{"formula": "Ca3V2O7", "sg": "Cmc21", "xc": "r2SCAN+U", "ΔEf [eV/atom]": -3.0}